Computed values

beta-Ga2O3 [C2/m], Ca on Ga's site next to N on O's site by DFT-r2SCAN → metastable E(3+/2+) - E_VBM 0.29 eV, metastable E(0/1-) - E_VBM 1.17 eV
monoclinic HfO2, (In_{Hf}–Lu_{Hf}) defect complex by DFT-HSE06 → metastable E(1-/2-) - E_VBM 0.85 eV, metastable E_CBM - E(1-/2-) 4.83 eV
MgO [Fm-3m], N on O's site next to a vacancy of Mg by DFT-HSE06 (remark: N_O–v_Mg(+3) can rearrange into a lower defect; N_O–v_Mg can rearrange into a lower defect) → metastable E(4+/3+) - E_VBM 0.08 eV, metastable E_CBM - E(4+/3+) 6.46 eV, metastable E(3+/2+) - E_VBM 1.23 eV, metastable E_CBM - E(3+/2+) 5.31 eV
AlN, (O_{N}–H_{i}) defect complex by DFT-HSE06 → metastable E(2+/1+) - E_VBM 3.39 eV, metastable E_CBM - E(2+/1+) 2.21 eV, metastable E(1+/0) - E_VBM 1.48 eV, metastable E_CBM - E(1+/0) 4.11 eV
monoclinic ZrO2, (C_{O}–Mg_{Zr}) defect complex by DFT-r2SCAN → metastable E(2-/3-) - E_VBM 3.18 eV, metastable E(3-/4-) - E_VBM 2.81 eV
anatase (TiO2), (Mg_{Ti}–Y_{Ti}) defect complex by DFT-HSE06 → metastable E(1-/2-) - E_VBM 1.80 eV, metastable E_CBM - E(1-/2-) 1.85 eV, metastable E(2-/3-) - E_VBM 1.11 eV, metastable E_CBM - E(2-/3-) 2.54 eV
sapphire (Al2O3), (Ca_{Al}–F_{O}) defect complex by DFT-HSE06 → metastable E(1-/2-) - E_VBM 7.17 eV, metastable E_CBM - E(1-/2-) 0.94 eV
beta-Si3N4 [P63/m], (P_{Si}–Si_{N}) defect complex by DFT-HSE06 (remark: P_Si–Si_N(+2) can rearrange into a lower defect; the host may rearrange around P_Si–Si_N(+2); P_Si–Si_N can rearrange into a lower defect) → metastable E(2+/1+) - E_VBM 2.84 eV, metastable E_CBM - E(2+/1+) 2.93 eV
bixbyite In2O3 [Ia-3], (Mo_{In}–V_{In}) defect complex by DFT-HSE06 → metastable E(2+/1+) - E_VBM 1.17 eV, metastable E_CBM - E(2+/1+) 1.43 eV, metastable E(1+/0) - E_VBM 1.03 eV, metastable E_CBM - E(1+/0) 1.57 eV
4H-SiC [P63mc], B on C's site next to a vacancy of Si by DFT-HSE06 (remark: B_C–v_Si(0) can rearrange into a lower defect; B_C–v_Si can rearrange into a lower defect) → metastable E(1+/0) - E_VBM 0.04 eV, metastable E_CBM - E(1+/0) 3.10 eV
low quartz (SiO2), (C_{Si}–Hf_{Si}) defect complex by DFT-HSE06 (remark: C_Si–Hf_Si can rearrange into a lower defect) → metastable E(0/1-) - E_VBM 6.93 eV, metastable E_CBM - E(0/1-) 0.86 eV